First-principles data

- CoRh2IrAl4 (#166): DFT (r2SCAN) bulk modulus 205 GPa